Computed values

Crystal; Symmetry; Method; Result
CuReO4; #82; GGA-PBEsol; conventional cell volume (12 atoms) 302.9 Å³
BaEu4Ca; #123; r²SCAN; "unit cell volume 282.7 Å³; number of formula units Z 1"
B1 TiC; -; r²SCAN; "unit cell volume (8 atoms) 81.06 Å³; volume per atom 10.13 Å³"
SrHfO3; #127; GGA-PBE; unit cell volume (Z = 2) 139.0 Å³